## (110)-oriented S4V3 surface (C2/m), top layer S, then V, S, V, S and V
r2SCAN results
surface energy: 0.95 J/m²